According to PBE+U, cubic intermetallic Eu<sub>4</sub>PtGa<sub>12</sub> [Im-3m, #229] has a net magnetic moment of 0.00 μB/formula unit. According to PBEsol, monoclinic strontium thiocyanate [C2/c, #15] has a net magnetic moment of 0.00 μB per formula unit. At the r2SCAN+rVV10 level, Ca3GdSb3 [Cc] shows a total spin moment of 0.00 μB per formula unit. According to PBE+U, rhombohedral BaV<sub>2</sub>Sb<sub>2</sub>O<sub>7</sub> [R32, #155] has a magnetic moment of 0.00 μB per formula unit. At the PBEsol level, orthorhombic intermetallic Co<sub>2</sub>PtPd [Pmmm, #47] (remark: another spin order may be lower) shows a total magnetic moment per formula unit of 4.54 μB. According to r²SCAN, orthorhombic bismuth mercury iridium oxide Bi<sub>2</sub>HgIrO<sub>8</sub> [Cmmm, #65] has a total magnetic moment of 0.00 μB per formula unit. According to PBEsol, orthorhombic intermetallic Fe<sub>5</sub>Co<sub>3</sub>PtNi [Amm2, #38] (remark: another spin order may be lower) has a net moment per formula unit of 18.12 μB. At the r²SCAN level, orthorhombic potassium cadmium telluride K<sub>2</sub>Cd<sub>2</sub>Te<sub>3</sub> [Imm2, #44] shows a total magnetic moment per formula unit of 0.00 μB. At the PBE+U level, monoclinic magnesium ruthenium manganese oxide Mg<sub>2</sub>RuMnO<sub>6</sub> [P2<sub>1</sub>/c, #14] (remark: another spin order may be lower) shows a total spin moment of 1.08 μB/formula unit. At the HSE06 level, NaCu3Sn2O6 [C2/m] shows a magnetic moment of 0.00 μB/formula unit. At the r²SCAN level, trigonal intermetallic La<sub>3</sub>Zn<sub>2</sub>Al [P-3m1, #164] shows a total magnetic moment of 0.00 μB/formula unit. According to r²SCAN, tetragonal barium niobium oxide BaNb<sub>4</sub>O<sub>6</sub> [P4/mmm, #123] has a total magnetic moment of 0.00 μB/formula unit. At the r²SCAN level, trigonal lithium thorium zirconium nitride Li<sub>6</sub>ThZr<sub>2</sub>N<sub>6</sub> [P-31m, #162] shows a magnetic moment of 0.00 μB/formula unit. At the r²SCAN level, Co3In7 [Im-3m] shows a magnetic moment per formula unit of 0.00 μB. At the r2SCAN+rVV10 level, monoclinic CdBeSeS [Cc, #9] shows a total magnetic moment of 0.00 μB per formula unit. At the r2SCAN+rVV10 level, rock-salt lanthanum monoxide [Fm-3m, #225] shows a total magnetic moment per formula unit of 0.00 μB. According to LDA, monoclinic intermetallic Ni<sub>2</sub>Ti<sub>3</sub>Cu<sub>3</sub>Al<sub>2</sub> [Pm, #6] has a total magnetic moment of 0.00 μB per formula unit. At the r²SCAN level, monoclinic Nb<sub>3</sub>C<sub>3</sub>Sb [Cm, #8] shows a total magnetic moment per formula unit of 0.00 μB. At the r²SCAN level, tetragonal hafnium vanadium nitride Hf<sub>2</sub>VN<sub>4</sub> [P4/nmm, #129] shows a magnetic moment of 0.00 μB/formula unit. According to r²SCAN, tetragonal intermetallic Zr<sub>2</sub>Pt<sub>2</sub>GaBi [P-4m2, #115] has a net moment of 0.00 μB/formula unit. According to r²SCAN, monoclinic lithium protactinium zirconium sulfide Li<sub>3</sub>PaZr<sub>2</sub>S<sub>6</sub> [C2/m, #12] has a magnetic moment of 0.00 μB per formula unit. At the r²SCAN level, monoclinic KBaBAs<sub>2</sub>O<sub>8</sub> [Cc, #9] shows a magnetic moment of 0.00 μB/formula unit. According to r²SCAN, tetragonal intermetallic UNiBi<sub>2</sub> [P4/nmm, #129] (remark: not the ground state) has a magnetic moment of 2.31 μB per formula unit. At the r²SCAN level, trigonal yttrium copper magnesium sulfide YCuMg<sub>3</sub>S<sub>5</sub> [P3m1, #156] shows a net moment of 0.00 μB/formula unit. According to r²SCAN, tetragonal intermetallic Co<sub>2</sub>Pd<sub>2</sub>Pt [I4mm, #107] (remark: another spin order may be lower) has a magnetic moment of 4.97 μB/formula unit. According to PBE+U, Li3Fe2CoO6 [C2/m] has a net moment of 0.00 μB/formula unit. According to r²SCAN, Mg3WO6 [R-3] has a magnetic moment of 0.00 μB/formula unit. At the r²SCAN level, Na2BeSiO4 [Pmn21] shows a net moment per formula unit of 0.00 μB. According to r²SCAN, monoclinic palladium boride Pd<sub>36</sub>B<sub>7</sub> [C2, #5] (remark: the magnetic order is undecided) has a total spin moment of 1.53 μB/formula unit. At the r2SCAN+rVV10 level, trigonal Mo<sub>2</sub>Ta<sub>2</sub>S<sub>5</sub>Te<sub>3</sub> [P3m1, #156] (remark: doubtful: the run may have ended in a false, metastable or unconverged electronic or spin state; another spin order may be lower) shows a total magnetic moment of 0.78 μB per formula unit. At the PBEsol level, AlB2-type CrB2 [P6/mmm] (remark: other calculations of this phase find no net moment) shows a total spin moment per formula unit of 0.58 μB. According to r²SCAN, KO2 [C2/c] has a total magnetic moment of 0.00 μB per formula unit.